{"formula": "Ti5P3", "sg": "P6_3/mcm, #193", "xc": "DFT-PBE", "total magnetic moment [μB/formula unit]": 0.00}
{"formula": "Zr3Ta8C7", "sg": "C2/m, #12", "xc": "DFT (r2SCAN)", "total magnetic moment [μB/formula unit]": 0.00}
{"formula": "RbCr3Se3", "sg": "P6_3/m, #176", "xc": "DFT (r2SCAN)", "total magnetic moment [μB/formula unit]": 0.00}
{"formula": "NbGeAs", "sg": "P4/nmm", "xc": "DFT (r2SCAN)", "total magnetic moment [μB/formula unit]": 0.00}
{"formula": "CrMnBe4", "sg": "F-43m", "xc": "DFT (r2SCAN)", "total magnetic moment [μB/formula unit]": 0.82}
{"formula": "MgZn2Se3", "sg": "Cc", "xc": "DFT (r2SCAN)", "total magnetic moment [μB/formula unit]": 0.00}
{"formula": "Nb3Ru", "sg": "Fm-3m, #225", "xc": "DFT (r2SCAN)", "total magnetic moment [μB/formula unit]": 0.00}
{"formula": "Rb2AgIn7", "sg": "P-4m2, #115", "xc": "DFT (r2SCAN)", "total magnetic moment [μB/formula unit]": 0.00}
{"formula": "CrRh5Ga4", "sg": "Pmmm, #47", "xc": "DFT (r2SCAN)", "total magnetic moment [μB/formula unit]": 0.00}
{"formula": "ilmenite-type NaMnCl3", "xc": "SCAN", "remark": "other calculations of this phase find no net moment", "total magnetic moment [μB/formula unit]": 5.0}
{"formula": "Mn4SiB4", "sg": "Immm, #71", "xc": "DFT (r2SCAN)", "remark": "the magnetic order is undecided", "total magnetic moment [μB/formula unit]": 0.00}
{"formula": "Mg5Se3", "sg": "P4/nmm", "xc": "r2SCAN+rVV10", "total magnetic moment [μB/formula unit]": 0.00}
{"formula": "HfPdCoGa", "sg": "F-43m", "xc": "SCAN", "remark": "other calculations of this phase find no net moment", "total magnetic moment [μB/formula unit]": 1.82}
{"formula": "Rb2Mn2Co2H13", "sg": "Imm2, #44", "xc": "DFT (r2SCAN)", "total magnetic moment [μB/formula unit]": 9.00}
{"formula": "double perovskite Cs2BiInBr6", "sg": "Fm-3m", "xc": "r2SCAN+rVV10", "total magnetic moment [μB/formula unit]": 0.00}
{"formula": "MgMn5Se6", "sg": "P-62m", "xc": "PBEsol+SOC", "remark": "another spin order may be lower", "total magnetic moment [μB/formula unit]": 24.77}
{"formula": "NiSO4", "sg": "Cmcm, #63", "xc": "r2SCAN+U+rVV10", "total magnetic moment [μB/formula unit]": 0.00}
{"formula": "NbFe4Al8", "sg": "I4/mmm, #139", "xc": "DFT (r2SCAN)", "total magnetic moment [μB/formula unit]": 6.82}
{"formula": "Ag4NiO2F", "sg": "R-3m, #166", "xc": "DFT (r2SCAN)", "remark": "the magnetic order is undecided", "total magnetic moment [μB/formula unit]": 0.00}
{"formula": "UWC2", "sg": "Pnma, #62", "xc": "DFT (r2SCAN)", "total magnetic moment [μB/formula unit]": 0.00}
{"formula": "AlIrTa2O8", "sg": "Cmm2, #35", "xc": "PBE0", "total magnetic moment [μB/formula unit]": 0.00}
{"formula": "Mg2Fe6Ni6As7", "sg": "P-6, #174", "xc": "DFT (r2SCAN)", "total magnetic moment [μB/formula unit]": 4.98}
{"formula": "calcite-type VBO3", "sg": "R-3c", "xc": "r2SCAN+U+rVV10", "total magnetic moment [μB/formula unit]": 2.0}
{"formula": "KVTeO6", "sg": "P3, #143", "xc": "r2SCAN+rVV10", "total magnetic moment [μB/formula unit]": 0.00}
{"formula": "NaOsF6", "sg": "R-3m", "xc": "vdW-DF-C09", "remark": "another spin order may be lower", "total magnetic moment [μB/formula unit]": 3.00}
{"formula": "Co4NiPt3", "sg": "Cm, #8", "xc": "DFT (r2SCAN)", "remark": "another spin order may be lower", "total magnetic moment [μB/formula unit]": 9.88}
{"formula": "Na2CaZn3As4", "sg": "P2_1/m, #11", "xc": "r2SCAN+rVV10", "total magnetic moment [μB/formula unit]": 0.00}
{"formula": "Cd2MnI6", "sg": "P-31m", "xc": "r2SCAN+SOC", "remark": "other calculations of this phase find no net moment", "total magnetic moment [μB/formula unit]": 5.00}
{"formula": "ScTi5Sn3", "sg": "P63/mcm", "xc": "DFT (r2SCAN)", "total magnetic moment [μB/formula unit]": 0.00}
{"formula": "Co2InAg3Au4", "sg": "Amm2", "xc": "hybrid DFT (HSE06)", "remark": "not the ground state", "total magnetic moment [μB/formula unit]": 4.65}
{"formula": "VFe2ZnN", "sg": "P4/mmm, #123", "xc": "r2SCAN+SOC", "remark": "not the ground state", "total magnetic moment [μB/formula unit]": 5.76}
{"formula": "RuIrCo3", "sg": "Imm2", "xc": "BEEF-vdW", "remark": "another spin order may be lower", "total magnetic moment [μB/formula unit]": 2.45}